Simulation summary

Calculations on monoclinic ordered Na₀.₅Li₀.₅BF₄ (C2/m) with DFT-r2SCAN yield a unit cell volume (24 atoms) of 268.6 Å³.
With HISS, we obtain for tetragonal Ag1 Al2 Na1 S4 (I4̄) a unit cell volume (16 atoms) of 350.0 Å³.
Calculations on Zn3InO4 (I-42m) with DFT-r2SCAN yield a unit cell volume (16 atoms) of 208.6 Å³.
Calculations on B2 ZrZn with r²SCAN+rVV10 yield a unit cell volume (2 atoms) of 36.32 Å³.
Calculations on Mg2ZrGeO6 (R3) with SevenNet-0 (machine-learned potential) yield a unit cell volume (hexagonal axes, 30 atoms) of 330.4 Å³.
With DFT-r2SCAN, we obtain for rhombohedral B2 O6 Sr1 Ti1 (R3̄) a unit cell volume (hexagonal axes) of 337.8 Å³ and a number of atoms in the cell of 30.
Calculations on MgB12C2 (R-3m) with PET-OMAD-S (machine-learned potential) yield a unit cell volume (hexagonal axes, Z = 3) of 346.6 Å³.
Calculations on orthorhombic Ag1 Ga1 Ti1 (Amm2) with HSE03 yield a unit cell volume of 98.61 Å³, a number of formula units Z of 2 and a volume per atom of 16.44 Å³.
Calculations on tetragonal Cu3 Pd5 (P4/mmm) with MACE-MPA-0 (machine-learned potential) yield a unit cell volume (Z = 1) of 114.1 Å³.
With PET-OMat-S (machine-learned potential), we obtain for monoclinic Pt1 S4 Sn1 (P2/c) a unit cell volume of 548.9 Å³ and a number of atoms in the cell of 24.
Calculations on delta-MoN (P63mc) with BLYP yield a unit cell volume of 169.1 Å³, a number of formula units Z of 8 and a volume per atom of 10.57 Å³.
Calculations on GeSiO4 (Immm) with SevenNet-0+D3(BJ) (machine-learned potential) yield a unit cell volume of 417.5 Å³, a number of formula units Z of 8 and a volume per atom of 8.699 Å³.